[r²SCAN] monoclinic IrLi3K2O6 in C2/m, No. 12: energy above hull = 83 meV/atom, cohesive energy = 4.02 eV/atom, density = 4.14 g/cm³, formation energy with spin-orbit coupling = -1.477 eV/atom
[r²SCAN] monoclinic La3B2N5 in P21/c, No. 14: energy above hull = 0.0 meV/atom, cohesive energy = 6.39 eV/atom, density = 6.16 g/cm³ [experiment: La3B2N5 (monoclinic): density = 6.162 g/cm³ (X-ray density)]
[r²SCAN+rVV10] SrLaAgTeSe2 in Cmcm: energy above hull = 76 meV/atom, cohesive energy = 4.55 eV/atom, density = 5.75 g/cm³, formation energy with spin-orbit coupling = -1.672 eV/atom
[r²SCAN] Rb3KBe2F8 in P-3m1: energy above hull = 29 meV/atom, cohesive energy = 4.55 eV/atom, density = 3.33 g/cm³
[r²SCAN] Tl3Mg2PaS6 in C2/m: energy above hull = 0.0 meV/atom, cohesive energy = 4.10 eV/atom, density = 6.19 g/cm³, formation energy with spin-orbit coupling = -1.252 eV/atom
[r²SCAN] orthorhombic YMgO4B in Pnma, No. 62: energy above hull = 60 meV/atom, cohesive energy = 6.54 eV/atom, density = 3.89 g/cm³
[r²SCAN+rVV10] trigonal Ce2TeS2 in P-3m1, No. 164: energy above hull = 0.0 meV/atom, cohesive energy = 5.67 eV/atom, density = 5.37 g/cm³, formation energy with spin-orbit coupling = -2.194 eV/atom
[r²SCAN+rVV10] monoclinic BeBaCl4 in P21/m, No. 11: energy above hull = 21 meV/atom, cohesive energy = 4.25 eV/atom, density = 2.90 g/cm³
[r²SCAN+U] monoclinic NaMn6P7O24 in P21/m, No. 11: energy above hull = 0.0 meV/atom, density = 3.52 g/cm³
[r²SCAN] orthorhombic Na2SiAs2 in Ibam, No. 72: energy above hull = 0.0 meV/atom, cohesive energy = 2.99 eV/atom, density = 3.11 g/cm³
[r²SCAN] Au3O2(CO3)2 in P21/c: energy above hull = 30 meV/atom, cohesive energy = 4.38 eV/atom, density = 6.95 g/cm³, formation energy with spin-orbit coupling = -0.687 eV/atom
[r²SCAN+rVV10] NaAcOBr2 in P4/nmm: energy above hull = 26 meV/atom, cohesive energy = 4.86 eV/atom, density = 5.68 g/cm³, formation energy with spin-orbit coupling = -2.699 eV/atom